Task: estimate the PBEsol+DMFT result for Ba2TiTaO6 (Fm-3m) (at 3 GPa).
Answer: γ 10.61 mJ/(mol K²)

Task: estimate the PBEsol+DMFT result for ZrNbAl4 (F-43m).
Answer: γ 5.172 mJ/(mol K²)

Task: estimate the PBEsol+DMFT result for In₂VZr₃C₂ (P3m1).
Answer: γ 9.320 mJ/(mol K²)

Task: estimate the PBEsol+DMFT result for Sc3Pd2Ag (P4/mmm).
Answer: γ 10.410 mJ/(mol K²)

Task: estimate the PBEsol+DMFT result for CoAg2Cu2 (I4/mmm) (-1% biaxial strain in the (001) plane).
Answer: γ 67.35 mJ/(mol K²)

Task: estimate the PBEsol+DMFT result for RuScRb₂O₆ (Fm-3m) (lattice parameters set to K₂ScRuO₆ values).
Answer: γ 14.46 mJ/(mol K²)

Q: What does PBEsol+DMFT give for HfTi2N2 (Immm) (at 10 GPa)?
A: The γ is 5.715 mJ/(mol K²).

Q: What does PBEsol+DMFT give for CuRhZn₂ (P4mm)?
A: The γ is 4.104 mJ/(mol K²).

Task: estimate the PBEsol+DMFT result for Cu₃Co (Pm-3m).
Answer: γ 11.212 mJ/(mol K²)

Q: What does PBEsol+DMFT give for NiSbSn (R-3m) (-0.5% biaxial strain in the (0001) plane)?
A: The γ is 3.975 mJ/(mol K²).

Task: estimate the PBEsol+DMFT result for RuTlOCl4 (C2/m).
Answer: γ 4.676 mJ/(mol K²)

Task: estimate the PBEsol+DMFT result for Ni₄ReY (F-43m).
Answer: γ 43.968 mJ/(mol K²)

Q: What does PBEsol+DMFT give for CoIrGe₂ (P4/mmm)?
A: The γ is 8.840 mJ/(mol K²).

Task: estimate the PBEsol+DMFT result for AuCuMg₈O₁₀ (P4/m).
Answer: γ 26.36 mJ/(mol K²)

Q: What does PBEsol+DMFT give for SrRu2O6 (P-31m)?
A: The γ is 9.783 mJ/(mol K²).

Task: estimate the PBEsol+DMFT result for the (001) surface of Rh8Sn (I4/mmm) (3.8 Å film).
Answer: γ 59.778 mJ/(mol K²)

Q: What does PBEsol+DMFT give for CuPtCoTi (F-43m)?
A: The γ is 4.800 mJ/(mol K²).

Q: What does PBEsol+DMFT give for Fe₃Ta₂Hf (P4/mmm)?
A: The γ is 38.850 mJ/(mol K²).

Task: estimate the PBEsol+DMFT result for Mo₄TaNb (Cmmm).
Answer: γ 6.468 mJ/(mol K²)

Q: What does PBEsol+DMFT give for IrNi₂Co₉ (P-62m)?
A: The γ is 180.8 mJ/(mol K²).

Q: What does PBEsol+DMFT give for VTiO₄ (Pmc2₁)?
A: The γ is 43.350 mJ/(mol K²).

Task: estimate the PBEsol+DMFT result for GaRh₂YGe (P4/nmm).
Answer: γ 7.540 mJ/(mol K²)

Task: estimate the PBEsol+DMFT result for V₄NbTa (F-43m).
Answer: γ 37.638 mJ/(mol K²)

Task: estimate the PBEsol+DMFT result for PtSn₂NbSe₈ (P2/m).
Answer: γ 15.50 mJ/(mol K²)